HgZnSe2 (P63mc) by vdW-DF2 => volume of the conventional unit cell (8 atoms) 242.1 Å³